| formula | space group | functional | heat capacity C<sub>v</sub> at 50 K [J/(mol K)] | heat capacity C<sub>v</sub> at 100 K [J/(mol K)] | heat capacity C<sub>v</sub> at 200 K [J/(mol K)] | heat capacity C<sub>v</sub> at 298 K [J/(mol K)] | heat capacity C<sub>v</sub> at 600 K [J/(mol K)] | heat capacity C<sub>v</sub> at 1000 K [J/(mol K)] | experiment |
|---|---|---|---|---|---|---|---|---|---|
| CaCN2 | R-3m | r2SCAN | 8.8 | 30.0 | 55.6 | 67.6 | 83.2 | 91.6 | heat capacity 83.24 J/(mol K) (298.15 K) |